Computed values

r2SCAN with spin–orbit coupling gives mobile holes (h⁺) in orthorhombic antiperovskite Ba3SiO (remark: The undoped crystal's own electrons and holes change the coefficient by 10 μV/K or more up to 10¹⁹ per cm³ at 600 K and up to 10²⁰ at 900 K, and the second set's often at heavier doping and lower temperature too. Those values, of which some even have their sign reversed, hang on the gap, and on giving electrons and holes the same relaxation time. r2SCAN usually makes a gap too narrow. HSE06 gives these bands a gap of 0.60 eV) a thermopower at room temperature for a doping level of 1e+18 cm⁻³ of 582 μV/K, a thermopower at room temperature for a doping level of 1e+19 cm⁻³ of 385 μV/K, a thermopower at room temperature for a doping level of 1e+20 cm⁻³ of 196 μV/K and a thermopower at room temperature for a doping level of 1e+21 cm⁻³ of 61 μV/K. r2SCAN+U+rVV10 and HSE06 gives Mo2OF8 (C2/m) (remark: has imaginary modes) a high-frequency dielectric constant of 3.54, an optical refractive index of 1.88, a birefringence δ of 0.907, an electronic zero-frequency reflectivity R(0) of 0.094, an electronic polarisability of 17.9 Å³ per formula unit and a highest polar LO phonon frequency of 770 cm⁻¹. r2SCAN with spin–orbit coupling gives Ba3GeO (Pnma) a valence-band spin splitting of 0.00 meV, a spin-splitting parameter α of the valence band of 0.00 eV Å, a conduction-band spin splitting of 0.00 meV and a SOC-induced spin-splitting parameter α (conduction band) of 0.00 eV Å. r2SCAN predicts that monoclinic K2PmTbO4 (P2/m, No. 10) has an electron effective mass along a direction 18° from [001] of 0.66 m₀ and an electron mass transverse to that direction of 0.76 m₀. HSE06 gives Cl on O's site in PdSO4 (C2/c) (site 8f at 0.01 0.22 0.09) a (0/+) defect level above the top of the valence band of 1.86 eV, a (0/+) defect level below the bottom of the conduction band of 1.30 eV, a (−/0) defect level above the top of the valence band of 2.16 eV and a (−/0) defect level below the bottom of the conduction band of 0.99 eV. r2SCAN gives ScTiCuZn (F-43m) a DOS at E_F of 0.55 per eV per atom. r2SCAN gives Cu4(NH3)(CN2)2 (P63mc) a specific isochoric heat capacity c_v at T = 298 K of 0.620 J/g·K. HSE06 predicts that the (100) surface of tetragonal MoPt3 (I4/mmm, No. 139) (7.7 Å film) has a calculated band gap of 0.0 eV.